Calculated properties

Ti5Ta5Mo2 [C2/m] was studied in r2SCAN, where its shear modulus equals 56.5 GPa, its Young's modulus equals 153 GPa, its Poisson ratio equals 0.35, its density equals 10.8 g/cm³, its hydrostatic bulk modulus equals 168 GPa and its universal anisotropy index equals 0.20.
Within r2SCAN, Mg6In5Sn [Immm] is found to have a shear modulus of 18.6 GPa, a Young's modulus of 49.4 GPa, a Poisson ratio of 0.33, a density of 5.09 g/cm³, a hydrostatic bulk modulus of 47.2 GPa and a universal anisotropy index of 0.29.
Within r2SCAN, AgYSeS [P21] is found to have a shear modulus of 30.2 GPa, a Young's modulus of 78.5 GPa, a Poisson ratio of 0.30, a density of 5.50 g/cm³, a hydrostatic bulk modulus of 64.5 GPa and a universal anisotropy index of 0.25.
Within r2SCAN+rVV10, PaSc2Cs2Se6 [C2/m] is found to have a shear modulus of 19.0 GPa, a Young's modulus of 48.2 GPa, a Poisson ratio of 0.27, a density of 4.95 g/cm³, a hydrostatic bulk modulus of 34.3 GPa and a universal anisotropy index of 0.91.
Within r2SCAN, AlTi7 [P-6m2] is found to have a shear modulus of 55 GPa and a Young's modulus of 142 GPa.
ZnMgTe2 [I-42d] was studied in r2SCAN+rVV10, where its shear modulus equals 18 GPa and its Young's modulus equals 47 GPa.
FeNbP [Pnma] was studied in r2SCAN, where its shear modulus equals 150 GPa, its Young's modulus equals 379 GPa, its Poisson ratio equals 0.26, its density equals 7.91 g/cm³, its hydrostatic bulk modulus equals 265 GPa and its universal anisotropy index equals 0.10.
Within r2SCAN, MnRhZn6 [Fm-3m] is found to have a shear modulus of 52.1 GPa, a Young's modulus of 137 GPa, a Poisson ratio of 0.31, a density of 8.41 g/cm³, a hydrostatic bulk modulus of 123 GPa and a universal anisotropy index of 1.0.
CaSeF6 [R-3] was studied in r2SCAN, where its shear modulus equals 14.4 GPa, its Young's modulus equals 30.5 GPa, its Poisson ratio equals 0.06, its density equals 3.13 g/cm³, its hydrostatic bulk modulus equals 8.3 GPa and its universal anisotropy index equals 7.4.
Cu7Li [Fm-3m] was studied in r2SCAN, where its shear modulus equals 48 GPa and its Young's modulus equals 130 GPa.
Within r2SCAN+D4, Nb3S2 [I4/mmm] is found to have a shear modulus of 59 GPa and a Young's modulus of 140 GPa.
MnIn2GaO6 [P-6m2] was studied in r2SCAN+U, where its shear modulus equals 75 GPa and its Young's modulus equals 200 GPa.
Within r2SCAN, SnTa3 [P4/mmm] is found to have a shear modulus of 51.2 GPa, a Young's modulus of 141 GPa, a Poisson ratio of 0.38, a density of 14.8 g/cm³, a hydrostatic bulk modulus of 188 GPa and a universal anisotropy index of 6.3.
Within r2SCAN, PtNb4Ta5 [P4/mmm] is found to have a shear modulus of 51.2 GPa, a Young's modulus of 142 GPa, a Poisson ratio of 0.38, a density of 13.8 g/cm³, a hydrostatic bulk modulus of 202 GPa and a universal anisotropy index of 0.10.
Within r2SCAN, Nb2SbS2 [P21/m] is found to have a shear modulus of 45 GPa and a Young's modulus of 112 GPa.
scandium(III) fluoride (ScF3) [Pnma] was studied in r2SCAN, where its shear modulus equals 56 GPa and its Young's modulus equals 140 GPa.
Mn3SrO6 [Cc] was studied in r2SCAN+U, where its shear modulus equals 49.3 GPa, its Young's modulus equals 128 GPa, its Poisson ratio equals 0.30, its density equals 4.74 g/cm³, its hydrostatic bulk modulus equals 95.8 GPa and its universal anisotropy index equals 1.3.
Within r2SCAN, CrSi2-type Sn2Hf is found to have a shear modulus of 62 GPa and a Young's modulus of 155 GPa.
Within r2SCAN, Zn5WTi6 [Cmmm] is found to have a shear modulus of 55.6 GPa, a Young's modulus of 146 GPa, a Poisson ratio of 0.31, a density of 7.16 g/cm³, a hydrostatic bulk modulus of 130 GPa and a universal anisotropy index of 3.6.
La4Pd3Ga [Pmm2] was studied in r2SCAN, where its shear modulus equals 16.3 GPa, its Young's modulus equals 45.0 GPa, its Poisson ratio equals 0.38, its density equals 7.46 g/cm³, its hydrostatic bulk modulus equals 63.0 GPa and its universal anisotropy index equals 0.62.
Within r2SCAN+rVV10, IrBa4O6 [R-3c] is found to have a shear modulus of 40 GPa and a Young's modulus of 106 GPa.
Within r2SCAN, Zn6RuSr2 [P-3m1] is found to have a shear modulus of 19.9 GPa, a Young's modulus of 52.6 GPa, a Poisson ratio of 0.32, a density of 6.21 g/cm³ and a hydrostatic bulk modulus of 46.6 GPa.
HoNi3Be2 [P6/mmm] was studied in r2SCAN, where its shear modulus equals 85 GPa and its Young's modulus equals 215 GPa.
Al3Au2IrZrHf2 [Amm2] was studied in r2SCAN, where its shear modulus equals 76.7 GPa, its Young's modulus equals 198 GPa, its Poisson ratio equals 0.29, its density equals 11.5 g/cm³, its hydrostatic bulk modulus equals 159 GPa and its universal anisotropy index equals 0.35.